With PET-OMat-S (machine-learned potential), we obtain for Cr3Pt3Au2 (Cmmm, orthorhombic) (remark: not the ground state) a unit cell volume (16 atoms) of 251.8 Å³.